La2ZnMnO6 (C2/m) was studied in r²SCAN+U, where its electron effective mass equals 1.10 m₀.
BN (F-43m) was studied in r²SCAN, where its average B vibrational frequency ω_av equals 881 1/cm and its average N vibrational frequency ω_av equals 833 1/cm.